Simulation summary

| Formula | Space group | Theory | Result |
|---|---|---|---|
| rubidium hexafluoroarsenate(V) | R-3, No. 148 | r²SCAN+rVV10 | theoretical density 3.98 g/cm^3; ΔE vs. competing phases -267 meV per atom; cohesive energy 3.85 eV/atom |
| Hf2ZrFe6Al3 | Immm, No. 71 | DFT (PBEsol) | theoretical density 9.036 g/cm^3; mean nearest-neighbor separation 2.575 Å; lattice constant a 4.215 Å; unit-cell parameter b 5.961 Å; c-axis length 12.64 Å; average distance between Hf and its 8 nearest neighbours 2.580 Å |
| ScSn | Fm-3m, No. 225 | DFT (r2SCAN) | theoretical density 5.28 g/cm^3; cohesive energy 4.02 eV/atom; DOS(E_F) 0.911 per eV per atom |
| PbZrO4 | P2_12_12, No. 18 | DFT (r2SCAN) | theoretical density 7.85 g/cm^3; ΔE vs. competing phases 34 meV per atom; cohesive energy 5.60 eV/atom |